Formula & Symmetry & Case & Theory & Remark & Result \\
\hline
Sn2Co4YGe4 & I-42m, No. 121 & (001) surface, 4.2 Å thick layer & DFT-HSE06 & doubtful: it includes the strain energy of another functional's geometry & γ_surf 1.6 J/m^2 \\
Cu3AgSr2P4 & P-4m2, No. 115 & neutral silver-on-phosphorus antisite defect (Ag_P) (site 1 of 3), supercell of 30 atoms & DFT-HSE06 & - & density of electronic states g(E) within roughly 0.4 eV on either side of the Fermi level 0.249 states/eV per atom \\
LiScAuTl & F-43m & - & DFT-PBEsol & - & calculated smallest valence-to-conduction band gap at the same k-point 0.971 eV \\
TcSr2O3N & Cmcm, No. 63 & - & DFT-r2SCAN & - & volume 14 Å³/atom \\